Calculations on ZnCo3Nb2 in P63/mmc with r2SCAN+SOC yield a magnetic anisotropy constant of -1.59 MJ/m³, a magnetic anisotropy energy of -0.27 meV per magnetic atom and a spin magnetisation of 0.93 T.
With r2SCAN, we obtain for Ti4B4CO in R3m a density of 4.79 g/cm³, an energy above competing phases of 30 meV/atom, a cohesive energy of 6.80 eV/atom and a states at Fermi level of 0.20 per eV per atom.
Calculations on ScBaNaCl6 in P-31c with r2SCAN+rVV10 yield a mean Bader basin volume (Na) of 8.8 Å³, a mean Bader basin volume (Ba) of 28.2 Å³, a mean Bader basin volume (Sc) of 9.6 Å³ and a mean Bader basin volume (Cl) of 34.8 Å³.
Calculations on InPt2RhY3Ge2 in Amm2 with r2SCAN yield a bulk modulus of 119 GPa.
Calculations on CoTeO4 in P2/m (at 300 K) with r2SCAN+U+rVV10 yield a median speed (heat carriers along the best direction) of 4.2 km/s and a median lifetime (heat carriers along the best direction) of 8.6 ps.
With r2SCAN, we obtain for InAuPd3 in Cmcm a permittivity at 633 nm (ε1) of -6.9 and a permittivity at 633 nm (ε2) of 17.
With HSE06+SOC, we obtain for the In0.1875Al0.6875Ga0.125As/Al0.875Ga0.125As0.8125P0.1875 interface (substrate: GaAs(001)) an electron barrier from the first layer into the second of -0.145 eV, a hole barrier from the first layer into the second of 0.251 eV, a computed first layer's gap of 1.84 eV and a computed second layer's gap of 1.95 eV.
With r2SCAN+rVV10 with HSE06 band edges, we obtain for Im-3m Mo(100) on Ia-3 Lu2O3(100) (remark: this method failed a lab check: a barrier's change between two metals on one substrate) an electron barrier of 1.45 eV and a hole barrier of 4.26 eV.
With r2SCAN, we obtain for Ir3CsTe8 in Cm (no spin) a volume of 31.9 Å³ per atom.
With r2SCAN, we obtain for ZrMg3 in Pm-3m a states at the Fermi level per eV per atom of its element (Zr 4d) of 1.91.
Calculations on ZnFeO5P in Cc with HSE06 yield a sizes of the largest moments within atomic spheres (Fe) of 3.97 μB.
Calculations on CePbRb2S4 in P2/m with r2SCAN+rVV10 shifted to the HSE06 gap yield a refractive index at long wavelengths of 2.43, an electronic permittivity of 5.88, a refractive index at 589 nm of 2.77, a birefringence at long wavelengths of 0.349, a birefringence at 589 nm of 0.727 and an onset of direct absorption at 1 per μm of 1.78 eV.